First-principles data

- La3LuS4TeSe (P1): HSE density 4.698 g/cm³, mean distance to the nearest neighbour 2.802 Å, lattice constant a 6.967 Å, lattice constant b 6.978 Å, lattice constant c 7.753 Å, mean distance from Lu to its 6 nearest neighbours 2.813 Å
- Bi2Pd15Y3 (P6_3/mmc), no spin: r²SCAN density 11.01 g/cm³, cohesive energy 4.55 eV/atom, states at Fermi level 0.259 per eV per atom
- YbAl26B54 (P6/mmm): GGA-PBEsol density 3.49 g/cm³, energy above competing phases 13 meV/atom, states at Fermi level 0.13 per eV per atom
- amorphous hafnium silicon lanthanum titanium oxide (Hf0.54Si0.24La0.11Ti0.11O1.945): r²SCAN+rVV10 (remark: a learned potential made the glass) density 6.64 g/cm³
- CrSb2F (I4/mmm): r²SCAN density 7.15 g/cm³
- Ga38Co39Zr3 (P4/m): r²SCAN density 8.97 g/cm³, energy above competing phases 43 meV/atom, cohesive energy 4.06 eV/atom, states at Fermi level 0.31 per eV per atom
- MnMo2Hf (R-3m): r²SCAN density 10.61 g/cm³, energy above competing phases 84 meV/atom, cohesive energy 5.26 eV/atom, states at Fermi level 0.74 per eV per atom
- Al2WV3C2 (P3m1): r²SCAN+rVV10 density 7.11 g/cm³, energy above competing phases 47 meV/atom, cohesive energy 6.22 eV/atom, states at Fermi level 0.53 per eV per atom